First-principles data

PBE run on GaP finished: cell volume V = 167.9 Å³, number of formula units Z = 4, volume per atom = 20.99 Å³
PBEsol+D3(BJ) run on LiNO2 in Imm2, No. 44 finished: cell volume V = 78.63 Å³, number of formula units Z = 2
MACE-MPA-0 (machine-learned potential) run on CoB in I41/amd finished: cell volume V (Z = 8) = 125.7 Å³, volume per atom = 7.856 Å³
r²SCAN run on LuLiO2 in I41/amd, No. 141 finished: cell volume V = 189.3 Å³, number of formula units Z = 4
r²SCAN run on Pt2SrAs2 in P21/c, No. 14 finished: cell volume V (Z = 4) = 400.4 Å³
WC run on rocksalt ScN finished: cell volume V (Z = 4) = 89.77 Å³, volume per atom = 11.22 Å³
PBEsol run on Cs2HgSiSe4 in I-42m finished: cell volume V (Z = 2) = 498.9 Å³
HSE06 run on Bi3Sb2Te in P-3m1, No. 164 finished: cell volume V (6 atoms) = 192.2 Å³, volume per atom = 32.03 Å³
r²SCAN run on Cd2PbRb2Se4 in C2/m, No. 12 finished: cell volume V = 569.4 Å³, number of formula units Z = 2
HSE06 run on BaMg2AgSi in I4mm finished: cell volume V = 254.1 Å³, number of formula units Z = 2, volume per atom = 25.41 Å³
r²SCAN run on RuFeNiMgO6 in R3, No. 146 finished: cell volume V (hexagonal axes, 30 atoms) = 302.7 Å³
PET-OMat-S (machine-learned potential) run on HfSi3C4 in P3m1, No. 156 finished: cell volume V = 95.03 Å³, number of formula units Z = 1
r²SCAN run on ReNb3 in Fm-3m, No. 225 finished: cell volume V = 270.6 Å³, number of formula units Z = 4
r2SCAN+rVV10 run on As2O2S in P21/c, No. 14 finished: cell volume V (Z = 4) = 367.8 Å³
Tersoff (force field) run on ordered Si0.5Ge0.5 in P3m1, No. 156 finished: cell volume V (6 atoms) = 127.6 Å³, volume per atom = 21.27 Å³
RPBE run on AuCd-type PtMo finished: cell volume V (4 atoms) = 62.36 Å³
PET-MAD-S 1.6 (machine-learned potential) run on ordered Zr5Al0.5Ga0.5Sn3 in P-31m, No. 162 finished: cell volume V = 386.9 Å³, number of atoms in the cell = 18
r²SCAN run on ordered Mg0.75Zn0.25Se in P-43m, No. 215 finished: cell volume V = 203.1 Å³, number of atoms in the cell = 8
mBEEF run on PbAg2MgS4 in P-42m, No. 111 finished: cell volume V = 199.2 Å³, number of atoms in the cell = 8, volume per atom = 24.90 Å³
SCAN run on antifluorite Li2Se finished: cell volume V (Z = 4) = 215.1 Å³
PBEsol run on Ga3P2As in P3m1, No. 156 finished: cell volume V = 125.6 Å³, number of formula units Z = 1
LDA run on In5P3As2 in I-4m2, No. 119 finished: cell volume V = 516.9 Å³, number of formula units Z = 2
r2SCANh run on Zn8Cd16HgMg7O32 in C2/m, No. 12 finished: cell volume V = 1452 Å³, number of atoms in the cell = 128, volume per atom = 11.34 Å³
PBEsol run on Co3PtRu2Ta2 in C2/m, No. 12 finished: cell volume V (Z = 2) = 211.9 Å³, volume per atom = 13.25 Å³
r2SCAN+rVV10 run on In2Te3 in C2/m, No. 12 finished: cell volume V = 650.0 Å³, number of atoms in the cell = 20, volume per atom = 32.50 Å³
rev-vdW-DF2 run on montroydite (HgO) finished: cell volume V = 133.3 Å³, number of formula units Z = 4
MACE-MPA-0 (machine-learned potential) run on NiPd in R-3m, No. 166 finished: cell volume V (hexagonal axes, Z = 6) = 160.1 Å³
PBEsol run on TiAu2Sn in P4/mmm finished: cell volume V (4 atoms) = 71.34 Å³
PBE run on Ir finished: cell volume V = 57.84 Å³, number of atoms in the cell = 4, volume per atom = 14.46 Å³
PET-MAD-S 1.6 (machine-learned potential) run on IrZrLiGe in F-43m, No. 216 finished: cell volume V = 247.2 Å³, number of formula units Z = 4, volume per atom = 15.45 Å³
SevenNet-l3i5 (machine-learned potential) run on AlSc4SeS2 in P2/m, No. 10 finished: cell volume V (8 atoms) = 157.5 Å³
PET-OMAD-S (machine-learned potential) run on CuAl in Pm-3m, No. 221 finished: cell volume V = 25.81 Å³, number of atoms in the cell = 2, volume per atom = 12.90 Å³